DFT results

## CaZrHg₆ (Fm-3m, no. 225)
PBEsol results
electron-phonon-coupling-weighted log-average phonon energy: 7.3 meV
clean-limit London penetration depth: 54 nm
superconducting coherence length in the clean limit: 212 nm
Fermi-surface variation of the superconducting energy gap Δ: 45 %
λep⟨(ħω)²⟩: 61 meV²

## IrSi₂ (Fm-3m, no. 225)
PBEsol results
electron-phonon-coupling-weighted log-average phonon energy: 13.2 meV
clean-limit London penetration depth: 40 nm
superconducting coherence length in the clean limit: 183 nm
Fermi-surface variation of the superconducting energy gap Δ: 20 %
λep⟨(ħω)²⟩: 369 meV²